Within PBEsol, Ti₂PtNiGe₂ in R3m, No. 160 (+2% uniaxial strain parallel to [0001]) is found to have a softest optical mode frequency at q = 0 (negative if unstable) of 110.7 cm⁻¹.
TaNb3C2Sb2 in P3m1 was studied in PET-OMat-S (machine-learned potential), where its softest optical mode frequency at q = 0 (negative if unstable) equals 68.79 cm⁻¹.
Within HSE06, Au₂In₂Sb in P-3m1, No. 164 is found to have a softest optical mode frequency at q = 0 (negative if unstable) of 49.05 cm⁻¹.
Within Stillinger-Weber (force field), ZnHg₅Se₂Te₄ in Cm, No. 8 (at a pressure of 2 GPa) is found to have a softest optical mode frequency at q = 0 (negative if unstable) of 34.11 cm⁻¹.
AgHg₂GaSe₄ in I-42m, No. 121 was studied in r²SCAN, where its softest optical mode frequency at q = 0 (negative if unstable) equals 18.37 cm⁻¹.
Na₂VI₃F in Immm, No. 71 was studied in PET-OMat-S (machine-learned potential), where its softest optical mode frequency at q = 0 (negative if unstable) equals -48.45 cm⁻¹.
CdIn₂Se₄ in I4/m, No. 87 was studied in r²SCAN, where its softest optical mode frequency at q = 0 (negative if unstable) equals 56.16 cm⁻¹.
Within PBEsol, ordered Ga₀.₅Al₀.₅P in Cm, No. 8 (cell parameters taken from GaAlAs₂) is found to have a softest optical mode frequency at q = 0 (negative if unstable) of 88.34 cm⁻¹.